Simulation summary

According to r2SCAN, BaIr₂In₆Ga₃ (space group No. 191) has a conventional cell volume (Z = 1) of 268.3 Å³. At the PBEsol level, TaNbC₂ (space group No. 164) shows a volume of the conventional unit cell (4 atoms) of 46.40 Å³. At the r2SCAN+D3(BJ) level, C₂H₂BClF₃N (space group No. 2) shows a cell volume (40 atoms) of 484.9 Å³ and a volume per atom of 12.12 Å³. According to r2SCAN, Co₂Ni (space group No. 164) has a unit cell volume (3 atoms) of 32.70 Å³. At the MACE-MPA-0 (machine-learned potential) level, SrCeH6 (space group R-3m) shows a unit cell volume (hexagonal axes) of 248.9 Å³ and a number of formula units Z of 3. At the WC level, K2BaS2 (space group I4/mmm) shows a unit cell volume (Z = 2) of 286.6 Å³. At the r2SCAN level, TiV₂C₃ (space group No. 12) shows a cell volume (Z = 4) of 222.5 Å³. According to PBEsol, NaCuHgTe₂ (space group No. 115) has a cell volume V (5 atoms) of 138.8 Å³. At the rev-vdW-DF2 level, Ca(OH)Br (calcium hydroxybromide) (space group No. 186) shows a volume of the conventional unit cell of 137.4 Å³ and a number of formula units Z of 2. At the r2SCAN+SOC level, InSnF5 (space group Immm) shows a conventional cell volume of 287.2 Å³, a number of formula units Z of 2 and a volume per atom of 20.51 Å³. At the r2SCAN+SOC level, Ta₂TiSi₃C₆ (space group No. 156) shows a volume of the conventional unit cell (12 atoms) of 144.6 Å³. According to HSEsol, SrZn₂O₃ (space group No. 36) has a cell volume V (Z = 4) of 331.9 Å³.